{"formula": "B3 AlAs", "case": "vacancy-H pair (v_As–H_i)", "xc": "HSE06", "binding energy (positive if they attract) (Fermi level at the valence band's top) [eV]": 0.90, "binding energy (positive if they attract) (Fermi level at mid-gap) [eV]": 1.87, "binding energy (positive if they attract) (Fermi level at the conduction band's bottom) [eV]": 0.78, "binding energy (positive if they attract) (between neutral defects) [eV]": 2.77}
{"formula": "Rb3Pt2O6", "sg": "No. 148", "xc": "r2SCAN", "states at the Fermi level [per eV per atom]": 0.20}
{"formula": "Cd2SeTe(001) contacted by NbPt2", "xc": "r2SCAN with HSE06 band edges", "remark": "this method failed its lab check", "electron barrier [eV]": 0.24, "hole barrier [eV]": 0.85}
{"formula": "LaGa6Zn", "sg": "No. 123", "xc": "PBEsol", "elastic constant C33 [GPa]": 150.8, "elastic constant C44 [GPa]": 55.70, "Poisson's ratio (Hill average)": 0.305}
{"formula": "SrInIrO6", "sg": "No. 163", "xc": "r2SCAN", "net magnetic moment [μB per atom]": 0.22}
{"formula": "NH4B3O5", "sg": "No. 15", "xc": "r2SCAN shifted to the HSE06 gap", "refractive index at 589 nm (at 48° from c)": 1.56, "refractive index at 589 nm (along b)": 1.62, "refractive index at 589 nm (at 35° from a)": 1.63}
{"formula": "SrSnTa2O7", "sg": "No. 119", "case": "hole carriers", "xc": "HSE06 + spin-orbit coupling", "Seebeck coefficient at 300 K (doping 1e+18 per cm³) [μV/K]": 540, "Seebeck coefficient at 300 K (doping 1e+19 per cm³) [μV/K]": 342, "Seebeck coefficient at 300 K (doping 1e+20 per cm³) [μV/K]": 146, "Seebeck coefficient at 300 K (doping 1e+21 per cm³) [μV/K]": 20}
{"formula": "CsCl-type AgF", "xc": "r2SCAN", "mean Bader charge (Ag) [e]": 0.73, "mean Bader charge (F) [e]": -0.73}